Calculated properties

Formula & Space group & Functional & ρλ along the worst axis [×10⁻¹⁶ Ω m²] \\
\hline
SnNb4Se8 & C2/m & r2SCAN+rVV10 & 208 \\
TaMn$_2$Ge & I4/mmm & r²SCAN & 17.2 \\
Au$_4$Nb$_5$Si$_4$ & I4/m & r²SCAN & 29.3 \\
Zr$_2$HfScN & P4/mmm & r²SCAN & 18.6 \\